Computed values

crystal; symmetry; theory; states at the Fermi level [per eV per atom]
AmSeS; P2_1/c; r2SCAN; 1.04
LaCuBi2; P4/nmm; r2SCAN+rVV10; 0.31
Ag2Sn; C2/m; r2SCAN; 0.30
La3SnO; C2/m; r2SCAN+rVV10; 0.62
ZrGeSi; Cmcm; r2SCAN; 0.20
C15 TiBe2; -; r2SCAN; 0.34
YbBe13; Fm-3c; r2SCAN; 0.19
ThAm2O6; P-3m1; r2SCAN; 0.57
LaNiIrAl5; Imm2; r2SCAN; 0.31
Ta4V2Ge3C3; C2/c; r2SCAN; 0.37
MgHfCuAu; F-43m; r2SCAN; 0.43
SrMg6Ag4; P-6m2; r2SCAN; 0.50
SrCoGe2; Cmcm; r2SCAN; 0.48
HoMn6Ge6; P6/mmm; r2SCAN; 0.25
Zr4RhPd; P4/mmm; r2SCAN; 0.76
TaNi2Pt8; C2/m; r2SCAN; 0.92